Calculated properties

Crystal & Space group & Functional & VB1–VB2 splitting [eV] \\
\hline
rhombohedral SnNb(PO$_{4}$)$_{3}$ & No. 161 & r2SCAN meta-GGA & 0.04 \\
Cs₂ThBr₂Cl₄ & C2/m & r2SCAN+rVV10 & 0.00 \\
triclinic C$_{18}$H$_{18}$Cl$_{2}$N$_{2}$O$_{2}$ & No. 2 & r2SCAN+rVV10 & 0.49 \\
trigonal Nb$_{3}$SIBr$_{6}$ & No. 156 & r2SCAN+rVV10 & 0.00 \\
rhombohedral CsScSe$_{2}$ & No. 166 & r2SCAN+rVV10 & 0.00 \\
orthorhombic C$_{2}$Cl$_{6}$ & No. 62 & r2SCAN+rVV10 & 0.00 \\
orthorhombic HgCd$_{2}$SeS$_{2}$ & No. 36 & r2SCAN+rVV10 & 0.00 \\
Sr4HfO6 & R-3c & r2SCAN meta-GGA & 0.00 \\
triclinic C$_{22}$H$_{22}$Ag$_{2}$N$_{8}$O$_{6}$S$_{2}$ & No. 2 & r2SCAN+rVV10 & 0.03 \\
monoclinic MgZn$_{3}$F$_{8}$ & No. 8 & r2SCAN meta-GGA & 0.18 \\
hexagonal RaCdOTe & No. 186 & r2SCAN+rVV10 & 0.00 \\
orthorhombic SrSnS$_{3}$ & No. 63 & r2SCAN meta-GGA & 0.17 \\
monoclinic Ca$_{2}$LaAgS$_{4}$ & No. 10 & r2SCAN meta-GGA & 0.00 \\
IrSbSe & P21/c & r2SCAN meta-GGA & 0.69 \\
tetragonal Cs$_{2}$KNbTe$_{4}$ & No. 121 & r2SCAN+rVV10 & 0.00 \\
rhombohedral Y$_{2}$SnI$_{2}$ & No. 166 & r2SCAN+rVV10 & 0.00 \\